First-principles data

Within r2SCAN, Li3ScBr4Cl2 (space group C2) is found to have a me* (9° from [101]) of 3.6 m_0, an electron effective mass along [010] of 4.5 m_0 and a me* (9° from [10−1]) of 9.8 m_0.

Within r2SCAN, monoclinic Nb4Si (space group C2/m) is found to have a magnetic moment per atom of 0.0 μB per atom.

monoclinic MnScN2 (space group C2/m) was studied in r2SCAN, where its energy above the convex hull equals 82 meV atom⁻¹, its cohesive energy of the solid equals 5.51 eV atom⁻¹ and its crystallographic density Dx equals 5.13 g/cm³.

The molybdenum interstitial (Mo_i) in zincblende ZnTe was studied in r2SCAN+rVV10 with HSE06 band edges, where its zero-phonon line energy E_ZPL for capture of a hole by the defect with charge 0 equals 1.29 eV, its reorganisation energy λ for hole capture by a centre of charge 0 equals 0.20 eV, its mean phonon energy of the q → q + 1 hole-capture transition with q = 0 equals 17 meV, its lower bound on the HR factor for hole capture at charge 0 equals 11.5, its classical barrier for nonradiative hole capture in charge state 0 equals 1.47 eV and its photoluminescence peak energy for radiative recombination of a valence-band hole with the defect in charge state 0 equals 1.09 eV.

tetragonal FeNi12Ga3 (space group P4/mmm) was studied in r2SCAN, where its volume dependence of the magnetic moment, ∂ln m/∂ln V equals 0.74 and its B equals 204 GPa.

The (001) surface of lautite (CuAsS) (terminated by S over As) was studied in r2SCAN, where its E_surf equals 0.6 J/m².

orthorhombic Na2AgP (space group Cmcm) was studied in AFQMC on the volume (with the RPA's size correction), where its AFQMC bulk modulus equals 33.8 GPa, its AFQMC equilibrium volume equals 21.42 Å3/atom and its auxiliary-field quantum Monte Carlo correction to the volume equals -0.2 %.

Within r2SCAN+rVV10, monoclinic Tl2Sr3Cl8 (space group C2/m) is found to have a density of states effective mass for electrons of 0.61 m_0, an effective conduction band density of states (300 K) of 1.2e+19 per cm³, a spacing of the two lowest CBs of 0.52 eV, an effective mass of a hole (m*h) of 3.0 m_0, an effective hole mass for density of states calculations of 4.8 m_0 and an effective density of states for holes at T = 300 K of 2.6e+20 per cm³.

Within r2SCAN, tetragonal BaPdAuGaSn (space group P4/nmm) is found to have an electronic density of states at the Fermi level N(EF) of 0.52 per eV per atom.

monoclinic Ag3BiBr2Cl6 (space group C2/m) was studied in r2SCAN+rVV10, where its magnetic moment per atom equals 0.0 μB per atom.

The (110) surface of zincblende MgS was studied in r2SCAN+rVV10, where its E_surf equals 0.8 J/m².

marcasite FeTe2 (space group Pnnm) (at 3 GPa) was studied in HSE06, where its calculated Eg (direct) equals 1.417 eV.

Within r2SCAN+D4, rhombohedral BiSb (space group R3m) is found to have an average volume per atom of 33 Å3/atom.

tetragonal BaAu2Bi2 (space group P4/nmm) was studied in r2SCAN+rVV10, where its Bi 6p PDOS per atom integrated over occupied states equals 3.8 and its occupied Bi 6p band center relative to the Fermi level equals -3.10 eV.

monoclinic Cs2AcLaTeS3 (space group Pm) (on the lattice of Cs2AcLaSeS3) was studied in r2SCAN, where its calculated Eg (direct) equals 2.208 eV.

monoclinic BaCuCrTeS2 (space group P2_1/m) was studied in PBE0, where its magnetic moment per atom equals 0.5 μB per atom.

Within r2SCAN, monoclinic Rb3LaF6 (space group C2/m) is found to have a hole effective mass mh* at 2° from the (100) normal of 2.7 m_0.

Be migration by the interstitial mechanism in Cd3BeS4 (space group I-42m) (charge: 2, path: the easiest) was studied in HSE06 on a learned potential's paths, where its activation barrier for hopping equals 1.35 eV.

tetragonal MoRh3Ga2 (space group P4/mmm) was studied in r2SCAN, where its real part ε1 of the complex permittivity for 633 nm light equals -1.3 and its imaginary part of the relative permittivity at 633 nm equals 27.

Within r2SCAN, amorphous SiO2/largely crystalline HfO2 with an oxide layer of 75% Li and 25% V (remark: a learned potential made the glass) is found to have a ΔVT of -0.813 V, a thickness gain of 1.607 Å and an excess energy per cation over the crystalline oxide of -0.614 eV.

The (111) surface of tetragonal Sc4TiNi5 (space group P4/mmm) (no spin) was studied in r2SCAN, where its workfunction equals 3.5 eV.

AgScSbS4 (space group Imma) was studied in r2SCAN, where its total DOS at the Fermi energy calculated with SOC equals 0.31 per eV per atom.

tetragonal Mn2CoNi2PtAl2 (space group P-4m2) was studied in r2SCAN, where its interband part of Im ε(ω) at a photon energy of 3 eV equals 10 and its interband part of Im ε(ω) at a photon energy of 5 eV equals 7.6.

Within GW (G₀W₀@PBEsol), hcp Al (space group P63/mmc) is found to have a DOS within ~0.4 eV of EF of 0.408 states/eV per atom.

orthorhombic BaMgSnAs2 (space group Cmc2_1) was studied in r2SCAN+rVV10, where its G equals 18.8 GPa, its Young's modulus (Y) equals 48.5 GPa, its Poisson coefficient equals 0.29, its crystallographic density Dx equals 4.78 g/cm³, its B equals 37.9 GPa and its universal elastic anisotropy (AU) equals 0.87.

Within PET-OMat-S (machine-learned potential), tetragonal YScO2S (space group P4mm) is found to have a lowest Γ-point phonon frequency excluding acoustic modes (imaginary reported as negative) of 127.4 cm⁻¹, a directionally averaged lattice thermal conductivity κL at 300 K of 9.499 W/m-K, a κL (⊥ c, 300 K) of 11.06 W/m-K, a c-axis lattice thermal conductivity at 300 K of 6.369 W/m-K and an average lattice thermal conductivity of the isotopically pure crystal at 300 K of 9.516 W/m-K.

RbMgPuBr6 (space group P-31c) was studied in r2SCAN+U, where its magnetic moment per atom equals 0.6 μB per atom.

Within r2SCAN+rVV10, VPt2Sb3 (space group Cm) is found to have a maximum local magnetic moment of 1.68 μB, a μ0M of 0.01 T and a Fermi-level spin polarization magnitude of 2 %.

Within r2SCAN, tetragonal Ti2AuAl (space group P4/mmm) is found to have a stiffness coefficient c11 of 171 GPa, a stiffness coefficient c12 of 121 GPa, a stiffness coefficient c13 of 113 GPa, a stiffness coefficient c33 of 206 GPa, a stiffness coefficient c44 of 99.8 GPa and a stiffness coefficient c66 of 92.2 GPa.

Within Boltzmann equation in r2SCAN, wurtzite-stannite Cu2CdGeS4 (space group Pmn2_1) is found to have a coherence fraction κC/(κP + κC) at 300 K from r2SCAN BTE calculations of 3.00 %, a κph anisotropy ratio (max/min, 300 K, r2SCAN-BTE) of 1.27, a r2SCAN BTE phonon thermal conductivity κph in the direction of poorest heat conduction at 300 K of 3.88 W/m-K, an average phonon linewidth-to-frequency ratio at 300 K from the Boltzmann transport equation with r2SCAN of 2.70 % and an isotropic average of the lattice thermal conductivity at 300 K at the r2SCAN level of 4.52 W/m-K.

Within r2SCAN, niobium-vacancy-assisted migration of niobium-site manganese in bcc Nb (space group Im-3m) is found to have a migration energy (Em) for three-dimensional transport of 0.79 eV, a highest transition-state energy among solute hops of 0.79 eV, a Qd of 3.39 eV, a single-vacancy formation energy of 2.82 eV and an Eb(sol–vac) (attraction positive) of 0.22 eV.

trigonal AcFeIO6 (space group P312) was studied in r2SCAN, where its formation energy per atom equals -1.7 eV atom⁻¹.